Simulation summary

Task: estimate the PET-OMat-S (machine-learned potential) result for CoAl2 [I4/mmm].
Answer: conventional cell volume 77.67 Å³, number of formula units Z 2 and volume per atom 12.95 Å³

Q: What does DFT (PBE) give for RbNbO₃ [Pm-3m, No. 221]?
A: The conventional cell volume is 67.38 Å³ and the number of atoms in the cell is 5.

Q: What does r²SCAN+rVV10 give for chalcopyrite CdSnP2 [I-42d]?
A: The conventional cell volume is 403.5 Å³ and the number of atoms in the cell is 16.

Q: What does GFN1-xTB (tight binding) give for Ga₃PAs₂ [Imm2, No. 44]?
A: The conventional cell volume is 281.9 Å³ and the number of formula units Z is 2.

Task: estimate the PBE+D3(BJ) result for WMo₂S₆ [Cm, No. 8].
Answer: conventional cell volume (18 atoms) 310.3 Å³

Task: estimate the DFT (r2SCAN) result for LaIrSb [Pnma, No. 62].
Answer: conventional cell volume (Z = 4) 280.3 Å³

Task: estimate the rigid-ion Morse (force field) result for Sr₃CaAl₄O₁₀ [P1, No. 1].
Answer: conventional cell volume 221.5 Å³ and number of formula units Z 1

Task: estimate the rVV10 result for WSSe [P-6m2].
Answer: conventional cell volume (6 atoms) 119.6 Å³ and volume per atom 19.93 Å³

Task: estimate the r²SCAN+rVV10 result for La₄SiTe₃ [Pm-3m, No. 221].
Answer: conventional cell volume 263.5 Å³ and number of atoms in the cell 8

Q: What does rVV10 give for PbGeBr₂I₂ [P2/m, No. 10]?
A: The conventional cell volume is 216.0 Å³ and the number of atoms in the cell is 6.

Task: estimate the DFT-LDA result for Ge₂Sb₂Se₂S₃ [Cm, No. 8].
Answer: conventional cell volume 412.4 Å³, number of formula units Z 2 and volume per atom 22.91 Å³

Task: estimate the MACE-MPA-0 (machine-learned potential) result for PdAuAgIn [I-4m2, No. 119].
Answer: conventional cell volume 143.4 Å³ and number of formula units Z 2

Q: What does PET-OMAD-S (machine-learned potential) give for Ba₂AgP [R-3m, No. 166]?
A: The conventional cell volume (hexagonal axes) is 441.3 Å³, the number of formula units Z is 3 and the volume per atom is 36.77 Å³.

Q: What does r²SCAN+rVV10 give for NaNb₂O₄Br₃ [Cmm2, No. 35]?
A: The conventional cell volume is 424.2 Å³ and the number of formula units Z is 2.

Q: What does DFT (PBE) give for K2S2O6 [P-3m1]?
A: The conventional cell volume is 172.4 Å³ and the number of atoms in the cell is 10.

Task: estimate the r²SCAN+rVV10 result for KMnSbSe₃ [P2₁/m, No. 11].
Answer: conventional cell volume (12 atoms) 355.2 Å³ and volume per atom 29.60 Å³